Computed values

Within r2SCAN+D3(BJ), ZrTaSi in I4/mmm, #139 ([001], [100] shear strain component = +4.5%) is found to have an electronic density of states near the Fermi level (within about 0.2 eV) of 0.477 states/eV per atom, an E_strain of 10.67 meV/atom and a τ of 4.223 GPa. Na6CdGe2(010) in C2/m, #12 (10.4 Å thick film) was studied in r²SCAN, where its electronic density of states near the Fermi level (within about 0.2 eV) equals 0.207 states/eV per atom. Within HSE06, NdAuIn3 in I4mm, #107 (at the lattice parameters of NdCuIn3) is found to have an electronic density of states near the Fermi level (within about 0.2 eV) of 0.238 states/eV per atom, a degree of spin polarisation around EF of -5.15 % and a maximum site-projected spin moment of 3.092 μ_B. Within HISS, Ag5In2Sn2(010) in P-1, #2 (20.3 Å thick film) is found to have an electronic density of states near the Fermi level (within about 0.2 eV) of 0.307 states/eV per atom. Y2Pd2Ge in Immm, #71 (at the lattice parameters of La2Pd2Ge) was studied in PBEsol, where its electronic density of states near the Fermi level (within about 0.2 eV) equals 0.629 states/eV per atom, its direction-averaged Drude plasma frequency equals 3.369 eV and its ρ × λ (directional average) equals 19.25 10⁻¹⁶ Ω m². Within r²SCAN, TiCo5 in F-43m, #216 (remark: doubtful) is found to have an electronic density of states near the Fermi level (within about 0.2 eV) of 0.998 states/eV per atom, a degree of spin polarisation around EF of -57.01 %, a Voigt–Reuss–Hill shear modulus of 79.40 GPa, a Hill Young's modulus EH of 207.3 GPa, an elastic stiffness coefficient c11 of 258.4 GPa and an elastic stiffness coefficient c12 of 137.2 GPa. Within mTASK, Cs2WBr6 in Fm-3m is found to have an electronic density of states near the Fermi level (within about 0.2 eV) of 1.436 states/eV per atom. TaPtS4 in P2/m, #10 was studied in HSE06+D3(BJ), where its electronic density of states near the Fermi level (within about 0.2 eV) equals 0.429 states/eV per atom. Within r²SCAN, Zr5Li in P4/mmm, #123 is found to have an electronic density of states near the Fermi level (within about 0.2 eV) of 1.099 states/eV per atom. Within PBEsol, Mg2Rh3In in Cmmm, #65 is found to have an electronic density of states near the Fermi level (within about 0.2 eV) of 0.405 states/eV per atom, a Voigt–Reuss–Hill shear modulus of 74.73 GPa, a Hill Young's modulus EH of 191.2 GPa, a polycrystalline Poisson's ratio ν (Hill average) of 0.279, a longitudinal acoustic velocity (polycrystalline average) of 5.325 km/s and an aggregate shear-wave velocity VS of 2.946 km/s. V3WSi2C2 in P3m1, #156 was studied in MS-PBEl, where its electronic density of states near the Fermi level (within about 0.2 eV) equals 0.560 states/eV per atom. Within r²SCAN, Fe5Ir4(110) in I4/mmm, #139 (11.0 Å thick film) is found to have an electronic density of states near the Fermi level (within about 0.2 eV) of 0.934 states/eV per atom, a degree of spin polarisation around EF of -5.80 % and a maximum site-projected spin moment of 3.162 μ_B.